According to DFT (r2SCAN), Ba₃MgAs₂F₂ [P1̄, #2] has a net moment per formula unit of 0.00 μB.